At the r2SCAN level, Ca3Ir4Si4 (Immm) shows an absorptive part ε_2 of the interband dielectric function averaged from 800 to 2500 nm of 34.
According to r2SCAN+U and HSE06, YTiSi2O7 (C2) has a static relative permittivity of 9.7.
At the r2SCAN level, tetragonal K2NaBrF2 (P4/mmm) shows a V/N of 21.2 Å³ per atom.
According to r2SCAN, hexagonal Sr3C3Te (P-6m2) (remark: signs depend on the cell's orientation) has a lattice contribution to the linear electro-optic coefficient r22 of 0.69 pm/V.
According to r2SCAN+rVV10, monoclinic TcCCl7 (C2/m) has a net spin moment of 0.00 Bohr magnetons per atom.
At the r2SCAN level, orthorhombic CaCuAl4 (Cmcm) shows an optical absorption per unit volume of a small spherical particle in water between 400 and 700 nm of 9.9 μm²/μm³ and an optical absorption per unit volume of a small spherical particle in water between 700 and 1350 nm of 4.2 μm²/μm³.
According to r2SCAN+rVV10, monoclinic BiAuO2 (P21/m) has an E above hull of 70 meV atom⁻¹, an E_coh per atom of 3.86 eV per atom, a calculated density of 10.63 g/cm³ and an energy of formation including the spin-orbit interaction of -0.726 eV per atom.
According to PBEsol, trigonal SnSi5C6 (P3m1) has a V/N of 11.2 Å³ per atom.
At the r2SCAN+U level, rhombohedral MnTi(BO3)2 (R-3) shows a DOS effective mass m_d* of the conduction band of 22 m0, an effective density of states for electrons at T = 300 K of 2.6e+21 per cm³, an energy separation to the next conduction band of the same spin of 0.00 eV, an effective mass of holes of 3.0 m0, a density of states effective mass of holes of 4.1 m0 and a 300 K effective density of valence-band states N_V of 2.1e+20 per cm³.
At the r2SCAN+U level, orthorhombic NiAl2O4 (Imma) shows a V/N of 9.5 Å³ per atom.
At the r2SCAN+rVV10 level, monoclinic CsNbS4 (C2/c) shows a CBM effective mass of 1.10 m0.
According to PBEsol, La2Zn3Si (Fmmm) (remark: without LO-TO splitting) has a highest phonon wavenumber at q = 0 (without LO–TO splitting) of 297 cm-1.
According to MACE-MPA-0 (machine-learned potential), rhombohedral ordered Hg0.2Zn0.8Te (R3m) (uniaxial strain ∥ [1-100]: +3%, transverse dimensions constant) has a lowest optical phonon frequency at Γ (imaginary shown as negative) of 23.57 cm-1.
According to HSE06+D3(BJ), triclinic C6H18N8O6S2 (P-1) has a calculated direct band gap of 4.292 eV.
According to r2SCAN, Hf4CP2N (P-3m1) has a Fermi-level DOS projected onto Hf 5d orbitals (per eV per Hf atom) of 0.54, a Fermi-level DOS projected onto C 2p orbitals (per eV per C atom) of 0.079, a Fermi-level DOS projected onto P 3p orbitals (per eV per P atom) of 0.098 and a Fermi-level DOS projected onto N 2p orbitals (per eV per N atom) of 0.043.
According to r2SCAN+rVV10, rhombohedral ordered SnSe0.5S0.5 (R-3m) has a selenium electric field gradient (V_zz) of 2.42 ×10²¹ V/m², an asymmetry parameter of the electric field gradient at Se of 0.00, a sulfur electric field gradient (V_zz) of -1.04 ×10²¹ V/m², an asymmetry parameter of the electric field gradient at S of 0.00, a S NQCC (absolute value) of 1.75 MHz and a highest NQR transition frequency for S of 0.873 MHz.